{"compound": "MgTh8S17", "space_group": "C2/m", "method": "DFT (r2SCAN)", "energy above hull [meV/atom]": 0.0, "cohesive energy [eV/atom]": 6.09, "density [g/cm³]": 6.37, "formation energy with spin-orbit coupling [eV/atom]": -2.265}
{"compound": "SrTm2O4", "space_group": "Pnma", "method": "DFT (r2SCAN)", "remark": "4f levels left out", "energy above hull [meV/atom]": 0.0, "density [g/cm³]": 8.31}
{"compound": "Ca2MnVO6", "space_group": "P21/m", "method": "r2SCAN+U", "energy above hull [meV/atom]": 65, "density [g/cm³]": 4.30}
{"compound": "RbFe3P3O8F6", "space_group": "C2/c", "method": "r2SCAN+U", "energy above hull [meV/atom]": 1, "density [g/cm³]": 3.39}